{"compound": "La2Ru2Cu", "space_group": "C2/c", "method": "DFT-r2SCAN", "energy above the convex hull [meV/atom]": 77, "crystal binding energy relative to isolated atoms [eV/atom]": 5.00, "total DOS at the Fermi energy [per eV per atom]": 0.58, "bare electronic specific heat coefficient γ [mJ/(mol K²)]": 6.85, "ρ [g/cm^3]": 8.51}